Computed values

formula	symmetry	system	functional	result
Li2BaMg2Si2	R-3m	hole carriers	HSE06 with spin–orbit coupling	absolute Seebeck coefficient S(T = 900 K) at doping level N = 1e+18 cm⁻³ -35 μV K⁻¹; absolute Seebeck coefficient S(T = 900 K) at doping level N = 1e+19 cm⁻³ -27 μV K⁻¹; absolute Seebeck coefficient S(T = 900 K) at doping level N = 1e+20 cm⁻³ 47 μV K⁻¹; absolute Seebeck coefficient S(T = 900 K) at doping level N = 1e+21 cm⁻³ 79 μV K⁻¹
CdIn2SiAs4	I-42m	hole carriers	HSE06 with spin–orbit coupling	absolute Seebeck coefficient S(T = 900 K) at doping level N = 1e+18 cm⁻³ 641 μV K⁻¹; absolute Seebeck coefficient S(T = 900 K) at doping level N = 1e+19 cm⁻³ 460 μV K⁻¹; absolute Seebeck coefficient S(T = 900 K) at doping level N = 1e+20 cm⁻³ 271 μV K⁻¹; absolute Seebeck coefficient S(T = 900 K) at doping level N = 1e+21 cm⁻³ 119 μV K⁻¹
rhombohedral LaOF	-	hole carriers	r2SCAN with spin–orbit coupling	absolute Seebeck coefficient S(T = 900 K) at doping level N = 1e+18 cm⁻³ 790 μV K⁻¹; absolute Seebeck coefficient S(T = 900 K) at doping level N = 1e+19 cm⁻³ 592 μV K⁻¹; absolute Seebeck coefficient S(T = 900 K) at doping level N = 1e+20 cm⁻³ 393 μV K⁻¹; absolute Seebeck coefficient S(T = 900 K) at doping level N = 1e+21 cm⁻³ 194 μV K⁻¹
Sr3CaO4	Pm-3m	mobile electrons	HSE06 with spin–orbit coupling	absolute Seebeck coefficient S(T = 900 K) at doping level N = 1e+18 cm⁻³ -662 μV K⁻¹; absolute Seebeck coefficient S(T = 900 K) at doping level N = 1e+19 cm⁻³ -464 μV K⁻¹; absolute Seebeck coefficient S(T = 900 K) at doping level N = 1e+20 cm⁻³ -269 μV K⁻¹; absolute Seebeck coefficient S(T = 900 K) at doping level N = 1e+21 cm⁻³ -102 μV K⁻¹
La2AgP2O	C2/m	hole carriers	HSE06 with spin–orbit coupling	absolute Seebeck coefficient S(T = 900 K) at doping level N = 1e+18 cm⁻³ 83 μV K⁻¹; absolute Seebeck coefficient S(T = 900 K) at doping level N = 1e+19 cm⁻³ 332 μV K⁻¹; absolute Seebeck coefficient S(T = 900 K) at doping level N = 1e+20 cm⁻³ 209 μV K⁻¹; absolute Seebeck coefficient S(T = 900 K) at doping level N = 1e+21 cm⁻³ 66 μV K⁻¹
SrSi2O5	Cmce	mobile electrons	HSE06 with spin–orbit coupling	absolute Seebeck coefficient S(T = 900 K) at doping level N = 1e+18 cm⁻³ -533 μV K⁻¹; absolute Seebeck coefficient S(T = 900 K) at doping level N = 1e+19 cm⁻³ -336 μV K⁻¹; absolute Seebeck coefficient S(T = 900 K) at doping level N = 1e+20 cm⁻³ -153 μV K⁻¹
C7H2Ag2O6	C2/c	hole carriers	r2SCAN with spin–orbit coupling	absolute Seebeck coefficient S(T = 900 K) at doping level N = 1e+18 cm⁻³ 756 μV K⁻¹; absolute Seebeck coefficient S(T = 900 K) at doping level N = 1e+19 cm⁻³ 558 μV K⁻¹; absolute Seebeck coefficient S(T = 900 K) at doping level N = 1e+20 cm⁻³ 361 μV K⁻¹; absolute Seebeck coefficient S(T = 900 K) at doping level N = 1e+21 cm⁻³ 169 μV K⁻¹
Rb2ZnI4	P21/m	hole carriers	r2SCAN with spin–orbit coupling	absolute Seebeck coefficient S(T = 900 K) at doping level N = 1e+18 cm⁻³ 700 μV K⁻¹; absolute Seebeck coefficient S(T = 900 K) at doping level N = 1e+19 cm⁻³ 502 μV K⁻¹; absolute Seebeck coefficient S(T = 900 K) at doping level N = 1e+20 cm⁻³ 306 μV K⁻¹; absolute Seebeck coefficient S(T = 900 K) at doping level N = 1e+21 cm⁻³ 124 μV K⁻¹